DFT results

Within r2SCAN, InGe₂TaO₈ (space group I4̄m2, No. 119) is found to have a mean static permittivity of 14.3, a mean polar phonon of 69 meV and a mean phonon of 50 meV.

Within r2SCAN, GaAl₄P₅ (space group Imm2, No. 44) is found to have a mean static permittivity of 9.9, a mean polar phonon of 58 meV and a mean phonon of 37 meV.

Within r2SCAN, Pt₄SeS₃ (space group P4̄m2, No. 115) is found to have a mean static permittivity of 14.3, a mean polar phonon of 14 meV and a mean phonon of 28 meV.